With PET-OMat-S (machine-learned potential), we obtain for Cu2SnTe3 [Cc, #9] (Cc-ordered) an energy relative to the Imm2 ordering of 0.641 meV/atom.